With r2SCAN+U, we obtain for MnTeO$_{4}$ [Cmmm, #65] a magnetic moment of 0.00 μB per atom.
Calculations on Ta$_{2}$NbSe$_{4}$ [C2/m, #12] with DFT-r2SCAN yield a density of states at the Fermi level of 0.38 per eV per atom.
Calculations on Cd$_{2}$Sn$_{2}$SiO$_{8}$ [C2/m, #12] (at 2.5 GPa) with DFT-r2SCAN yield a mean atomic volume of 12.6 Å³/atom.
Calculations on BaLa$_{2}$In$_{2}$S$_{7}$ [Pbam, #55] with r2SCAN0 yield a calculated VBM–CBM gap of 3.22 eV.